Li4Ce3Ge4 [Immm, No. 71]
functional: r²SCAN
total magnetic moment per atom: 0.0 Bohr magnetons per atom

TlLaSe2 [R-3m, No. 166]
functional: r²SCAN
total magnetic moment per atom: 0.0 Bohr magnetons per atom